Calculated properties

Q: What does HSE06 with spin–orbit coupling give for the Al$_{0.25}$Ga$_{0.75}$As$_{0.8125}$Sb$_{0.1875}$/Al$_{0.25}$Ga$_{0.75}$As$_{0.5625}$Sb$_{0.4375}$ heterojunction on a (001) GaAs substrate?
A: The conduction band lineup (Al$_{0.25}$Ga$_{0.75}$As$_{0.5625}$Sb$_{0.4375}$ measured from Al$_{0.25}$Ga$_{0.75}$As$_{0.8125}$Sb$_{0.1875}$) is 0.0928 eV, the valence band lineup (Al$_{0.25}$Ga$_{0.75}$As$_{0.8125}$Sb$_{0.1875}$ measured from Al$_{0.25}$Ga$_{0.75}$As$_{0.5625}$Sb$_{0.4375}$) is -0.335 eV, the calculated band gap of Al$_{0.25}$Ga$_{0.75}$As$_{0.8125}$Sb$_{0.1875}$ is 1.37 eV and the calculated band gap of Al$_{0.25}$Ga$_{0.75}$As$_{0.5625}$Sb$_{0.4375}$ is 1.13 eV.

Task: estimate the PBEsol result for the (110) face of Cr23C6-type Al$_3$Co$_{20}$B$_6$.
Answer: surface energy γ 2.9 J/m2

Task: estimate the r2SCAN result for Ni4PdPt3 [P4/mmm].
Answer: DOS(E$_F$) 0.89 per eV per atom

Q: What does r2SCAN give for Co$_2$TiSc [Fm$\bar{3}$m, #225]?
A: The modulus of rigidity is 77.6 GPa, the Young's modulus of elasticity is 194 GPa, the Poisson ratio is 0.25, the mass per unit volume is 6.10 g/cc, the bulk modulus −V(∂P/∂V) is 129 GPa and the universal anisotropy factor A$_U$ is 0.03.

Task: estimate the HSEsol result for the (010) face of Al$_2$In$_2$PSb$_3$ [Cm, #8] (6.6 Å film).
Answer: calculated E$_g$^dir 0.856 eV

Task: estimate the r2SCAN result for Ta$_2$TiSi$_6$ [C222, #21].
Answer: average Ti Bader charge 1.28 e, average Ta Bader charge 0.93 e and average Si Bader charge -0.52 e

Task: estimate the r2SCAN with spin–orbit coupling result for electrons in the conduction band of Sn$_3$As$_2$S$_6$ [P$\bar{3}$, #147] (remark: The undoped crystal's own electrons and holes change the coefficient by 10 μV/K or more up to 10¹⁹ per cm³ at 600 K and up to 10¹⁹ at 900 K, and the second set's often at heavier doping and lower temperature too. Those values, of which some even have their sign reversed, hang on the gap, and on giving electrons and holes the same relaxation time. r2SCAN usually makes a gap too narrow. HSE06 gives these bands a gap of 0.76 eV).
Answer: peak thermoelectric power factor per relaxation time at 300 K 36 ×10¹⁰ W/(m K² s), peak thermoelectric power factor per relaxation time at 600 K 72 ×10¹⁰ W/(m K² s) and peak thermoelectric power factor per relaxation time at 900 K 97 ×10¹⁰ W/(m K² s)

Q: What does r2SCAN give for TiZr$_2$SiO$_8$ [P2, #3]?
A: The total magnetic moment per atom is 0.0 μB per atom.

Task: estimate the r2SCAN+rVV10 result for Pd$_2$Ca$_3$Sb$_4$ [C2/m, #12].
Answer: abs. cross section per particle volume (small sphere in water, 400–700 nm) 16 μm²/μm³ and abs. cross section per particle volume (small sphere in water, 700–1350 nm) 5.7 μm²/μm³

Q: What does r2SCAN give for Sn$_2$V$_5$Ti [P$\bar{4}$m2, #115]?
A: The abs(m$_{spin}$) on Ti (SOC) is 0.42 μ_B and the total m$_s$ (with SOC) is 0.86 μB per formula unit.

Task: estimate the PBEsol result for Mg$_2$Pb$_2$SSe$_3$ [P4mm, #99] (-1.5% biaxial strain in the (110) plane).
Answer: CBM effective mass 0.21 mₑ

Task: estimate the r2SCAN result for U$_2$Na$_2$SiO$_8$F$_2$ [I4$_1$/amd, #141].
Answer: average Bader volume per Na atom 9.5 Å3, average Bader volume per U atom 14.1 Å3, average Bader volume per Si atom 2.8 Å3, average Bader volume per O atom 17.4 Å3 and average Bader volume per F atom 16.9 Å3

Q: What does r2SCAN give for Mg3(OH)2F4 [Pnnm]?
A: The heat of formation is -3.0 eV/atom.

Task: estimate the PBEsol result for PbCoRh$_2$ [I4/mmm, #139].
Answer: mean atomic volume 15 Å³/atom

Task: estimate the HSE06 result for Be$_4$HgSe$_2$Te$_3$ [R3m, #160].
Answer: calculated electronic band gap 0.9 eV

Q: What does r2SCAN give for Co$_4$Fe$_3$Si [P4/mmm, #123]?
A: The a-axis lattice constant is 3.987 Å, the c-axis length is 5.638 Å, the mass per unit volume is 7.994 g/cc and the average nearest-neighbour interatomic distance is 2.439 Å.

Q: What does r2SCAN give for Al$_2$Ga$_2$PAs$_3$ [Fmm2, #42] (+1.5% biaxial strain in the (001) plane)?
A: The E(ε) − E(0) is 3.847 meV atom⁻¹ and the average in-plane stress (tensile positive) is 1.819 GPa.

Q: What does PBEsol give for RbKBa2Sb2 [P-6m2]?
A: The bulk modulus B$_0$ is 24 GPa.

Q: What does r2SCAN with spin–orbit coupling give for mobile holes (h⁺) in Al$_4$GaP$_5$ [Imm2, #44]?
A: The Seebeck coefficient at 300 K and a carrier concentration of 1e+18 cm⁻³ is 580 μV K⁻¹, the Seebeck coefficient at 300 K and a carrier concentration of 1e+19 cm⁻³ is 384 μV K⁻¹, the Seebeck coefficient at 300 K and a carrier concentration of 1e+20 cm⁻³ is 197 μV K⁻¹ and the Seebeck coefficient at 300 K and a carrier concentration of 1e+21 cm⁻³ is 56 μV K⁻¹.

Q: What does r2SCAN give for Pd$_3$MnSr$_2$Sb$_4$ [P$\bar{4}$m2, #115]?
A: The total magnetic moment per atom is 0.0 μB per atom.

Q: What does HSE06+D3(BJ) give for TeSe$_2$ [P4$_1$2$_1$2, #92]?
A: The calculated electronic band gap is 1.0 eV.

Task: estimate the r2SCAN result for PuRhB4 [Cmmm].
Answer: bulk modulus B$_0$ 220 GPa

Q: What does SevenNet-l3i5 (machine-learned potential) give for Al$_6$Co$_5$Ag [Cmmm, #65] (remark: without LO-TO splitting)?
A: The ω$_{max}$(Γ) is 338 1/cm.

Q: What does PET-OMAD-S (machine-learned potential) give for Pd4PtAg3 [Pm]?
A: The bulk modulus B$_0$ is 163 GPa.